DFT results

Task: estimate the DFT (r2SCAN) result for Ca₂Ru₂Si₂C (space group C2/m, No. 12).
Answer: unscreened plasma energy of free electrons 3.60 eV, least unscreened plasma energy over polarisations 2.05 eV, lowest plasmon 16.28 eV, sunlight absorbed by an opaque piece 52 %, daylight through a 10 nm film 31 % and width of hyperbolic range 0.00 eV

Q: What does r2SCAN+rVV10 give for C₄H₈CaO₁₀P₂ (space group P2/c, No. 13)?
A: The mean Bader basin volume (Ca) is 11.8 Å³, the mean Bader basin volume (H) is 3.6 Å³, the mean Bader basin volume (C) is 7.8 Å³, the mean Bader basin volume (P) is 3.4 Å³ and the mean Bader basin volume (O) is 16.5 Å³.

Task: estimate the DFT (r2SCAN) result for Pb₃Ho₂Sn₃S₁₂ (space group Pmc2₁, No. 26) (remark: 4f levels left out).
Answer: energy above hull 8 meV/atom, density 6.10 g/cm³ and formation energy with spin-orbit coupling -0.987 eV/atom
Experimentally, Pb3Ho2Sn3S12 (orthorhombic) has a density of 6.222 g/cm³ (calculated from X-ray cell).

Task: estimate the DFT (r2SCAN) result for NdGa₂Al₂ (space group I4/mmm, No. 139).
Answer: reflectance (450 nm) 59 %, reflectance (550 nm) 59 %, reflectance (633 nm) 61 % and reflectance (650 nm) 62 %

Q: What does r2SCAN+rVV10 give for C₁₂H₂₀N₂O₆ (space group P1̄, No. 2)?
A: The bulk over shear modulus is 1.96, the longitudinal sound speed is 4.22 km/s, the transverse sound speed is 2.33 km/s, the mean sound speed is 2.59 km/s, the Debye temperature is 386 K and the minimum lattice thermal conductivity is 1.2 W/(m K).

Task: estimate the r2SCAN+rVV10 result for Cs₂NaGeSb₂ (space group Ibam, No. 72).
Answer: quadrupole coupling size (Na) 2.13 MHz, highest NQR line (Na) 1.06 MHz, field gradient Vzz (Ge) -0.92 ×10²¹ V/m², field gradient's asymmetry (Ge) 0.67, quadrupole coupling size (Ge) 4.35 MHz and highest NQR line (Ge) 0.698 MHz

Q: What does r2SCAN+rVV10 give for K₄CdBr₆ (space group R3̄c, No. 167)?
A: The highest phonon frequency is 183 cm-1, the highest longitudinal phonon frequency at gamma is 183 cm-1, the mean phonon frequency is 94 cm-1, the Debye temperature of the mean phonon frequency is 181 K, the widest phonon gap is 0 cm-1 and the zero point energy is 17.5 meV/atom.

Task: estimate the DFT (r2SCAN) result for SrMnN2 (space group P21/c).
Answer: density 4.91 g/cm³ and cohesive energy 4.46 eV/atom

Q: What does r2SCAN+DMFT at 600 K with a fixed double counting, paramagnetic give for Fe₅ZnN₂ (space group Cmmm, No. 65) (double counting: fixed, bands: r2scan, kelvin: 600)?
A: The paramagnet's gap by DMFT is 0.0 eV, the paramagnet's largest lasting local moment along one axis by DMFT is 1.56 μB and the largest instantaneous local moment along one axis by DMFT is 2.24 μB.

Task: estimate the DFT-PBEsol result for Ag21Al2Sn (space group Immm).
Answer: volume 16.7 Å³ per atom

Task: estimate the r2SCAN+rVV10 result for Er7IrI12 (space group R-3) (remark: 4f levels left out).
Answer: calculated least direct gap 0.40 eV, calculated band gap with spin-orbit coupling 0.27 eV and calculated least direct gap with spin-orbit coupling 0.35 eV

Q: What does DFT (r2SCAN) give for YCrC₂ (space group P6₃/mmc, No. 194)?
A: The field gradient Vzz (Y) is -3.24 ×10²¹ V/m², the field gradient's asymmetry (Y) is 0.00, the field gradient Vzz (Cr) is -5.16 ×10²¹ V/m², the field gradient's asymmetry (Cr) is 0.25, the quadrupole coupling size (Cr) is 18.7 MHz and the highest NQR line (Cr) is 9.44 MHz.

Q: What does DFT (r2SCAN) give for SrCu2Sn (space group R-3m)?
A: The field gradient Vzz (Sr) is -4.63 ×10²¹ V/m², the field gradient's asymmetry (Sr) is 0.00, the quadrupole coupling size (Sr) is 34.1 MHz, the highest NQR line (Sr) is 5.69 MHz, the field gradient Vzz (Cu) is 6.05 ×10²¹ V/m² and the field gradient's asymmetry (Cu) is 0.00.

Task: estimate the PBE0 result for Ba₈Sn₄S₁₅ (space group Pca2₁, No. 29).
Answer: energy of formation -1.65 eV per atom

Q: What does DFT (r2SCAN) give for CaMg₂F₆ (space group C2/m, No. 12) (absolute temperature 600 K)?
A: The lattice thermal conductivity is 2.8 W/(m K), the isotopically pure lattice thermal conductivity is 2.8 W/(m K), the lattice thermal conductivity in 100 nm grains is 2.5 W/(m K), the lattice thermal diffusivity is 0.93 mm²/s, the isochoric heat capacity is 3.02 MJ/(m³ K) and the heat capacity weighted anharmonic linewidth percent of frequency is 8.0.

Q: What does PBEsol+DMFT give for NiInAs (space group P4/nmm, No. 129)?
A: The largest lasting moment of a d shell in the paramagnet is 0.056 μB, the largest instantaneous moment of a d shell is 0.959 μB and the mass enhancement of the quasiparticles is 1.166.